Calculated properties

| Compound | Symmetry | Case | Method | Remark | Result | lab value |
|---|---|---|---|---|---|---|
| ZnInAsTe | R3m | - | HSE06 with spin-orbit coupling | - | share of the conduction edge's spins on one axis in HSE06 50 %; spin splitting at the conduction edge in HSE06 2 meV; band gap with spin-orbit coupling in HSE06 0.67 eV; spin splitting at the valence edge in HSE06 0.000 meV; split-off energy of the valence edge in HSE06 0.595 eV; linear coefficient of the valence edge's spin splitting in HSE06 0.02 eV Å | - |
| CuGaSeS | I212121 | S on Se's site, in the growth that favours it most | r²SCAN with HSE06 band edges | - | formation energy with Fermi level in mid gap 0.00 eV | - |
| Ta11Al4 | P2/m | - | r2SCAN | - | states at the Fermi level 0.64 per eV per atom | - |
| K4MgCdSn2 | P-6m2 | - | HSE06 | - | computed band gap with spin-orbit coupling 0.10 eV | - |
| Sr6InCr(BO3)6 | R-3 | - | r²SCAN+U | - | gap slope with pressure 14.4 meV/GPa; computed gap slope with log volume -1.37 eV; computed least direct gap slope with log volume -1.31 eV; log moment slope with log volume 0.07; hydrostatic bulk modulus 95.1 GPa | - |
| ZrCuSn | P63mc | (11-20) facet, thickness t = 4.4 Å | PBEsol | - | work function 4.3 eV | - |
| Mn4Fe2GaSn | Pmmm | - | PBEsol | - | bulk modulus 163 GPa | - |
| Ca3AlN3 | P21/c | - | r²SCAN+rVV10 | - | density 3.11 g/cm³; energy above competing phases -13 meV/atom; cohesive energy 4.80 eV/atom | density 2.993 g/cm³ (monoclinic, single crystal, calculated from X-ray cell) |
| Rh2TeO6 | P42/mnm | - | r2SCAN | - | energy above hull 4 meV/atom; cohesive energy 4.34 eV/atom; density 7.27 g/cm³; formation energy with spin-orbit coupling -0.982 eV/atom | - |
| VO2 | P-1 | - | r²SCAN+U | - | energy above hull 30 meV/atom; density 3.91 g/cm³ | VO2 (monoclinic, P21/c): density 4.65 g/cm³ (X-ray density) |
| BaCa2Zn2 | Cmmm | - | r2SCAN | - | colour CIELAB (L*) 83; colour CIELAB (a*) -3; colour CIELAB (b*) 7; colour CIELAB (C*) 7 | - |
| ordered ZnS0.25Se0.5Te0.25 | Amm2 | Al(Zn) defect (next to 2 Se and 2 Te), 1/16 substitution | optB88-vdW | - | computed widest gap near the Fermi level 0.710 eV; computed gap between filled and empty levels 0.000 eV | - |
| ordered MgSn0.5Si0.5P2 | I-4 | (101) facet, outermost layer half a plane of P, subsurface Mg, from the bulk band edges | HSE06 | - | surface ionization energy 5.6 eV | - |
| Tm5Lu3O12 | R-3 | - | HSE06 | 4f levels left out | computed least direct gap 5.52 eV | - |
| ordered HgSn0.5Ge0.5P2 | I-4 | - | r2SCAN | - | shear modulus 36 GPa; Young's modulus 92 GPa | - |
| K3Na2AuP2 | P63/mmc | - | r2SCAN | - | r2SCAN gap without the coupling 1.00 eV | - |
| MnSnRuO6 | P42nm | - | r²SCAN+U | - | mean Bader charge (Mn) 2.04 e; mean Bader charge (Sn) 2.61 e; mean Bader charge (Ru) 1.97 e; mean Bader charge (O) -1.10 e | - |
| Rb4Cu2HgO4 | Pbam | - | r²SCAN+U | - | density 4.75 g/cm³; energy above competing phases 39 meV/atom | - |
| FrBiTe2 | R-3m | - | r²SCAN+rVV10 | - | field gradient Vzz (Te) -6.08 ×10²¹ V/m²; field gradient's asymmetry (Te) 0.00 | - |
| TaNbMoP3 | P3m1 | Te(P) defect (next to 3 Nb and 3 Ta), 1/12 substitution | PBEsol | doubtful: two programs disagree under PBEsol | substitution energy 2.7 eV | - |
| InAlF4 | Pnma | - | at 0 K, the Pockels tensor | - | largest clamped Pockels coefficient r 0.00 pm/V; largest clamped n³r over the permittivity along the field 0.00 pm/V; clamped n³r in the best direction 0.0 pm/V | - |
| Fe5CoNi4 | Cmmm | - | PBEsol+DMFT | - | largest lasting moment of a d shell in the paramagnet 2.057 μB; largest instantaneous moment of a d shell 2.485 μB | - |
| TlCrSnBr6 | P312 | - | HSE06 | - | computed band gap 1.9 eV | - |
| La3Cu2In | P4/mmm | - | r2SCAN | - | interband ε2 (3 eV) 9.3; interband ε2 (5 eV) 7.2 | - |